{"formula": "AgInSn2S6", "sg": "I41/amd", "xc": "DFT-r2SCAN", "total spin moment [μB per formula unit]": 0.00}
{"formula": "cesium potassium uranium fluoride CsK2UF8", "sg": "I4/mmm", "xc": "r2SCAN+U", "net moment [μB/formula unit]": 1.00}
{"formula": "platinum germanide Pt7Ge", "sg": "Fm-3m", "xc": "DFT-r2SCAN", "magnetic moment per formula unit [μB]": 0.00}
{"formula": "ErPO4", "sg": "I41/amd", "xc": "DFT-r2SCAN", "remark": "4f moments left out", "total spin moment per formula unit [μB]": 0.00}
{"formula": "ZrTaRe2", "sg": "Fm-3m", "xc": "DFT-r2SCAN", "magnetic moment per formula unit [μB]": 0.00}
{"formula": "intermetallic MnVFe10", "sg": "C2/m", "xc": "MS-PBEl", "remark": "doubtful; another spin order may be lower", "magnetic moment per formula unit [μB]": 21.35}
{"formula": "CaCO3", "sg": "C2221", "xc": "DFT-r2SCAN", "magnetic moment [μB/formula unit]": 0.00}
{"formula": "Ag16InGa15Se24S8", "sg": "P1", "xc": "DFT-HSE06", "total spin moment [μB per formula unit]": 0.00}
{"formula": "MnGeO3 ilmenite", "xc": "DFT-r2SCAN", "magnetic moment [μB/formula unit]": 0.00}
{"formula": "indium sulfide In5S8", "sg": "F-43m", "xc": "DFT-r2SCAN", "magnetic moment per formula unit [μB]": 1.00}
{"formula": "iron indium chromium sulfide Fe2In2Cr7S16", "sg": "R3m", "xc": "DFT-r2SCAN", "total magnetic moment per formula unit [μB]": 20.01}
{"formula": "KMnSnF7", "sg": "Cmcm", "xc": "DFT-r2SCAN", "magnetic moment [μB per formula unit]": 0.00}
{"formula": "TaCoZn", "sg": "Cmcm", "xc": "DFT-r2SCAN", "magnetic moment [μB/formula unit]": 0.00}
{"formula": "1T-HfS2", "sg": "P-3m1", "xc": "r2SCAN+D4", "total spin moment [μB per formula unit]": 0.00}
{"formula": "manganese selenide Mn3Se2", "sg": "P4mm", "xc": "WC", "remark": "another spin order may be lower", "magnetic moment [μB per formula unit]": 7.63}
{"formula": "calcium iron fluoride CaFeF5", "sg": "Immm", "xc": "DFT-HSE06", "magnetic moment [μB per formula unit]": 0.00}
{"formula": "chalcopyrite MgSnAs2", "sg": "I-42d", "xc": "DFT-r2SCAN", "total spin moment [μB/formula unit]": 0.00}
{"formula": "intermetallic PtNi3", "sg": "R-3m", "xc": "DFT-PBEsol", "net moment [μB/formula unit]": 2.29}
{"formula": "GaMoSbO6", "sg": "P42nm", "xc": "DFT-r2SCAN", "total magnetic moment [μB per formula unit]": 0.00}
{"formula": "scandium molybdenum aluminum boride Sc2Mo4Al3B6", "sg": "R-3m", "xc": "DFT-PBE", "net moment [μB/formula unit]": 0.00}
{"formula": "bismuth scandium ruthenium oxide BiSc2RuO8", "sg": "Cmmm", "xc": "DFT-r2SCAN", "total spin moment per formula unit [μB]": 0.00}
{"formula": "CdAl4Sb4S", "sg": "R3m", "xc": "HSE06+D3", "total magnetic moment [μB/formula unit]": 0.00}
{"formula": "ZrNbTi2V2Ru2", "sg": "P-4m2", "xc": "DFT-r2SCAN", "total spin moment [μB/formula unit]": 0.00}
{"formula": "lithium copper silver antimonide Li4CuAgSb2", "sg": "I-42d", "xc": "r2SCAN+rVV10", "total spin moment per formula unit [μB]": 0.00}